Calculated properties

compound  space group  system  theory  result
orthorhombic W3MoSi2  Fmm2  +2% axial strain in the [100] direction  DFT-PBEsol  atomic volume 14 A^3/atom
monoclinic Ba3Al10TiO20  C2/m  -  DFT-HSE06  calculated band-gap energy 5.1 eV